Calculated properties

AuCoF5 (C2/c, #15) by r2SCAN+U => largest spin moment within a sphere 2.60 μB, mean spin splitting in the top 1 eV of filled states 0.008 eV, mean spin splitting in the bottom 1 eV of empty states 0.023 eV, best other order less best altermagnet 1.2 meV per magnetic atom
rock salt CTa by DFT (PBE) => elastic constant C33 726 GPa, elastic constant C44 178 GPa, elastic constant C66 178 GPa; vs experimental value: C44 190 GPa (B1, single crystal, neutron data)
AsK2Tl (Pbcm, #57) by r2SCAN+rVV10 => field gradient Vzz (Tl) 38.1 ×10²¹ V/m², field gradient's asymmetry (Tl) 0.35, field gradient Vzz (As) 7.22 ×10²¹ V/m², field gradient's asymmetry (As) 0.68, quadrupole coupling size (As) 54.3 MHz, highest NQR line (As) 29.2 MHz
C26H22N4O10Zn2 (P-1, #2) by r2SCAN+rVV10 => shear modulus 8.9 GPa, Young's modulus 23.6 GPa, Poisson ratio 0.33, density 1.83 g/cm³, hydrostatic bulk modulus 19.3 GPa, universal anisotropy index 8.5
BiNaRaTe3 (Cmcm, #63) by r2SCAN+rVV10 => shear modulus 17 GPa, Young's modulus 43 GPa
TaCu2 (P63/mmc) by DFT (r2SCAN) => calculated band gap 0.0 eV
Sr2Au4ZnAl3 (P-4m2) by DFT (r2SCAN) => resistivity times mean free path along worst axis 23.6 ×10⁻¹⁶ Ω m²
tetragonal ZnSiAs2(110)/tetragonal ZnGeP2(110) junction by hybrid DFT (HSE06) (remark: not checked against measurements) => valence offset (film less substrate) 0.26 eV, conduction offset (film less substrate) 0.08 eV